First-principles data

Al5As3PSb (space group Cm, no. 8); GGA-PBEsol; volume of the unit cell 470.7 Å³; number of formula units Z 2
Ir4Al (space group I4/m, no. 87); r2SCAN meta-GGA; volume of the unit cell 141.0 Å³; number of atoms in the cell 10; volume per atom 14.10 Å³
La2CrVS6 (space group P21/c, no. 14); r2SCAN meta-GGA; volume of the unit cell (Z = 2) 414.0 Å³
BaSrRu2O6 (space group Amm2, no. 38); GGA-PBEsol; volume of the unit cell 248.2 Å³; number of formula units Z 2; volume per atom 12.41 Å³